Q: What does r2SCAN+rVV10 with HSE06 band edges give for Sn on Te's site in Te2SO7 [Pmn21] (in the growth that favours it most) (remark: further charges may be stable)?
A: The defect formation energy at the valence band maximum (q = -1) is 4.16 eV and the defect formation energy at the valence band maximum (q = -2) is 6.99 eV.

Q: What does r²SCAN give for RbGdO2 [R-3m, #166]?
A: The bulk modulus B is 83 GPa.

Q: What does r²SCAN give for CsK2BO3 [Pmmn, #59]?
A: The electron DOS effective mass is 0.47 m0, the N_c at 300 K is 8.1e+18 cm⁻³, the energy separation between the two lowest conduction bands is 1.27 eV, the m_h is 4.8 m0, the DOS effective mass m*_DOS (holes) is 4.6 m0 and the effective density of states in the valence band at 300 K is 2.5e+20 cm⁻³.

Q: What does r²SCAN give for Ca3CePu2N6 [C2/m, #12]?
A: The μ_Ce is 0.13 μ_B and the μ_Pu is 3.69 μ_B.

Task: estimate the PBEsol result for chalcopyrite MgSnP2 (remark: without LO-TO splitting).
Answer: top zone-centre optical mode 360 1/cm

Q: What does r2SCAN+rVV10 give for the Ba3GeO(010)/Cu2WS4(001) interface?
A: The ideal work of separation is 0.78 J/m², the shortest interatomic distance across the interface is 3.09 angstrom and the interface dipole (ID) is -2.47 eV.

Task: estimate the r2SCAN with HSE06 band edges result for the Li_Zn defect in ZnIn2SnP4 [I-42m, #121] (at the chemical potential limit most favorable to the defect).
Answer: defect formation energy with E_F halfway between the VBM and CBM 0.51 eV

Task: estimate the r²SCAN result for Mn4Co2Po [Cmcm, #63].
Answer: r2SCAN saturation magnetization μ_0M_s 0.00 T